Calculated properties

LaNiPtSb2 in P4/nmm was studied in DFT (r2SCAN), where its N(EF) including spin-orbit coupling equals 0.36 per eV per atom.